Simulation summary

PET-OMAD-S (machine-learned potential) run on MoAs (P6̄m2) finished: atomic volume = 16 Å³/atom
HSE06 hybrid DFT run on Ti₂RuAl (Immm) finished: atomic volume = 15 Å³/atom
r2SCAN meta-GGA run on Ca2NiSn3 (Fmmm) finished: atomic volume = 26 Å³/atom
PET-OMat-S+D3(BJ) (machine-learned potential) run on GaAl2P3 (Imm2), -2% uniaxial strain along [100] finished: atomic volume = 20 Å³/atom
SCAN+rVV10 run on YTeF (P6₃mc) finished: atomic volume = 24 Å³/atom
MACE-MPA-0 (machine-learned potential) run on PbSi₄O₉ (C2) finished: atomic volume = 11 Å³/atom
r2SCAN meta-GGA run on Pt₃CuAl₂ (P3m1), +1.2% biaxial strain in the (0001) plane finished: atomic volume = 15 Å³/atom
r2SCAN meta-GGA run on Al2V4O9 (P-3c1) finished: atomic volume = 10 Å³/atom
rVV10 run on C₅H₈Te₃ (C2/c), at 2 GPa finished: atomic volume = 13 Å³/atom
SevenNet-0 (machine-learned potential) run on HfV₂Mn₃ (P4/mmm) finished: atomic volume = 13 Å³/atom
DFT-LDA run on Pd₂Sn₃ (P6₃/mmc) finished: atomic volume = 21 Å³/atom
r2SCAN meta-GGA run on AgZn₂AlTe₄ (I4̄2m) finished: atomic volume = 30 Å³/atom
r2SCAN meta-GGA run on Ti9Zn2Al (P4/mmm) finished: atomic volume = 16 Å³/atom
r2SCAN meta-GGA run on Ra2OsO4 (I4/mmm) finished: atomic volume = 16 Å³/atom
r2SCAN meta-GGA run on MgAg₄ (I4/m) finished: atomic volume = 17 Å³/atom
MACE-MPA-0 (machine-learned potential) run on CsNa₂H₃ (Immm) finished: atomic volume = 19 Å³/atom